## tetragonal Al1 Pd5 Te1 [P4/mmm]
DFT (r2SCAN) results
avg. Bader charge (Pd): -0.39 e
avg. Bader charge (Al): 1.75 e
avg. Bader charge (Te): 0.21 e

## tetragonal Mg2 Ni1 Pd9 [P4/mmm]
DFT (r2SCAN) results
plasma energy: 4.42 eV
RMS Fermi velocity: 3.41 ×10⁵ m/s
product of electrical resistivity ρ and carrier mean free path λ: 11.2 ×10⁻¹⁶ Ω m²
plasma frequency along the direction where it is lowest: 4.13 eV
maximum plasma frequency: 4.56 eV
resistivity–mean free path product along the best axis: 10.5 ×10⁻¹⁶ Ω m²

## MgFeNi2C [P4/mmm]
DFT (r2SCAN) results
net spin moment: 0.4 μ_B/atom

## Fe2Ni [C2/m]
DFT (r2SCAN) results
average volume of iron atoms by Bader partitioning: 11.2 Å³
average volume of nickel atoms by Bader partitioning: 12.1 Å³

## orthorhombic Ag5 Al3 [Fmm2]
DFT (r2SCAN) results
formation enthalpy: 0.0 eV/atom

## cubic BAs [F-43m]
DFT (PBE) results
formation enthalpy: 0.0 eV/atom

## orthorhombic Ca1 Co1 Si1 [Pnma], (1 0 1) facet
RPBE results
remark: on (101), next to Ca, Co and Si
RPBE activation energy for N$_{2}$ dissociation from the gas phase: 0.31 eV
dissociation barrier of adsorbed N$_{2}$ (RPBE): 1.29 eV
DFT-RPBE transition state energy for dissociative chemisorption of N$_{2}$: 0.31 eV
dissociative chemisorption energy of N$_{2}$ with fragments on neighbouring sites at the RPBE level: -0.90 eV

## monoclinic Na1 O12 Sb3 Sr4 [P2$_{1}$/c]
DFT (r2SCAN) results
CBM effective mass: 0.50 mₑ

## V6WO12 [R-3], (10-11) surface, 11.2 Å film
r2SCAN+rVV10 results
net spin moment: 0.6 μ_B/atom

## trigonal Al1 C3 N1 Si3 [P3m1]
hybrid DFT (HSE06) results
theoretical smallest valence-to-conduction band separation at the same k-point: 4.29 eV

## triclinic F1 Mn1 O4 P1 [P-1], (0 1 -1) facet, half a plane of O termination above P, half a plane of O and 2 O, from the bulk band edges
hybrid DFT (HSE06) results
CBM depth below vacuum: 7.1 eV

## Ag3SbF8 [C222]
r2SCAN+rVV10 results
average volume of silver atoms by Bader partitioning: 22.2 Å³
average volume of antimony atoms by Bader partitioning: 8.1 Å³
average volume of fluorine atoms by Bader partitioning: 15.1 Å³

## tetragonal Al2 Ga2 Sn1 [I4/mmm]
DFT (r2SCAN) results
D(E$_{F}$): 0.31 per eV per atom

## V4AlMo3 [Fmmm]
hybrid DFT (HSE06) results
θ$_{D}$ from the mean sound velocity: 472.0 K

## orthorhombic P2 S3 [Pmn2$_{1}$], free-standing 2D crystal, 3 layers
HSE06+D3 results
cleaving energy: 0.2 J m-2

## Cu2FeAl [P4/mmm]
DFT (r2SCAN) results
avg. Bader charge (Cu): -0.62 e
avg. Bader charge (Fe): -0.36 e
avg. Bader charge (Al): 1.59 e